DFT results

Formula, Symmetry, Method, Remark, Total magnetic moment [μB/formula unit]
Co1 Fe3 Mo1, P1, r2SCAN, doubtful; another spin order may be lower, 8.94
Co2 Ti1, P63/mmc, r2SCAN, -, 1.93
Br2 Na1 O2 U1, Amm2, r²SCAN+U, -, 0.00
Cr1 Ir1 Ni1, P21/m, r2SCAN, -, 0.00
Co7Al11, R-3m, r2SCAN, the magnetic order is undecided, 0.00
F6 Os1 Rb1, R-3, r²SCANh, other calculations of this phase find no net moment, 3.00
Ag1 Au5 Se3, C2/m, r²SCAN+rVV10, -, 0.00
NaAg2PdCl8, P2/m, r2SCAN, -, 0.00
As1 Sb1, Pnma, vdW-DF-cx, -, 0.00
AgCrZrS4, P2/m, PBE, other calculations of this phase find no net moment, 3.00
Mn1 Se3 V1, P21/m, HSE06, -, 0.00
Be1 Te2 Zn1, P-4m2, HSEsol, -, 0.00
L12 ThRh3, -, r2SCAN, -, 0.00
Cu2O(AsO4), Pc, r2SCAN, -, 0.00
Sr2AuCrO4, P4/mmm, PBE, not the ground state, 3.92
Co1 Ni1 O10 Zn8, Cm, r2SCAN, another spin order may be lower, 1.0